* SrZn2Si2 (space group I4/mmm): r2SCAN meta-GGA average volume per atom 19 Å3/atom